Calculated properties

When Ag9Au4Zn11 [Cmmm, No. 65] is calculated with DFT-r2SCAN, the energy above hull is 33 meV/atom, the cohesive energy is 2.41 eV/atom, the states at Fermi level is 0.24 per eV per atom, the unenhanced Sommerfeld coefficient is 13.4 mJ/(mol K²), the density is 10.75 g/cm³ and the formation energy with spin-orbit coupling is -0.091 eV/atom. When MgGa2 [Pbam, No. 55] is calculated with DFT-r2SCAN, the energy above hull is 7 meV/atom, the cohesive energy is 2.61 eV/atom, the states at Fermi level is 0.26 per eV per atom, the unenhanced Sommerfeld coefficient is 1.83 mJ/(mol K²) and the density is 4.91 g/cm³. When NbW3S2Se6 [P-6m2] is calculated with PBEsol+DMFT, the electronic heat capacity coefficient γ is 7.94 mJ/(mol K²). When AuGa2Se4 [P-42m] is calculated with r2SCAN+rVV10, the energy above hull is 96 meV/atom, the cohesive energy is 3.38 eV/atom, the states at Fermi level is 0.50 per eV per atom, the unenhanced Sommerfeld coefficient is 8.19 mJ/(mol K²), the density is 6.32 g/cm³ and the formation energy with spin-orbit coupling is -0.424 eV/atom.